Simulation summary

formula, space group, system, theory, remark, cleavage energy [J/m²]
α-TiNBr, Pmmn, "sheet, 2 layers thick", PBE+D3(BJ), -, 0.3
2H-MoTe₂, P6₃/mmc, "sheet, 2 layers thick", DFT (LDA), -, 0.2
WSSe, Cm, "sheet, 1 layer", PBE+D3(BJ), -, 0.5
WMo₂S₂Se₄, Cm, "sheet, 1 ML", PET-OMAD-S+D3(BJ) (machine-learned potential), -, 0.9
WMoS2Se2, Cm, "sheet, 2 layers", r2SCAN+D3(BJ), -, 0.5
BiSbSe₂Te, R3m, "sheet, 3 layers thick", PBE+D3(BJ), -, 0.4
CuSnO2, P4mm, "sheet, 1 layer", DFT (LDA), doubtful, 0.4
SnSiS₂Te₂, Pm, "sheet, 3 layers thick", DFT (LDA), -, 0.2
MoSeTe, P6₃mc, "sheet, 2 layers thick", PET-OMat-S+D3(BJ) (machine-learned potential), -, 0.6
InSbSe₃, R3m, "sheet, 1 ML", LDA (VWN), doubtful: it includes the strain energy of another functional's geometry, 0.3
HfSn2S6, R-3, "sheet, 1 layer", PET-OMat-S+D3(BJ) (machine-learned potential), -, 0.3
BiTeI, P3m1, "sheet, 1 ML", DFT (LDA), -, 0.2
WS2, P63/mmc, "sheet, 1 layer", rev-vdW-DF2, -, 0.4
TiSn₂SSe₅, Cm, "sheet, 1 ML", PBE+D3(BJ), -, 0.4
GaS, R-3m, "sheet, 2 layers", PET-OMAD-S+D3(BJ) (machine-learned potential), -, 0.5
3R-MoS₂, R3m, "sheet, 2 layers thick", PET-MAD-S 1.6+D3(BJ) (machine-learned potential), -, 0.5
Sn₂Ge₂SSe₃, Pm, "sheet, 2 layers thick", rev-vdW-DF2, -, 0.6
CoC₂N₂S₂, C2/m, "sheet, 2 layers thick", rev-vdW-DF2, -, 0.3
PbTl2GeTe2, R3m, "sheet, 1 layer", DFT (LDA), -, 0.2
SnO, Pmn2₁, "sheet, 4 layers thick", optB86b-vdW, doubtful: it includes the strain energy of another functional's geometry, 0.4
Mo₃SeS₅, Cm, "sheet, 2 layers thick", PBE+D3(BJ), -, 0.6
TaSe₂, P6₃/mmc, "sheet, 4 layers thick", optB88-vdW, -, 0.4
1T-SnSe₂, -, "sheet, 4 layers thick", SevenNet-l3i5+D3(BJ) (machine-learned potential), -, 0.3
FeOCl-type HfNCl, -, "sheet, 1 ML", optB88-vdW, -, 0.3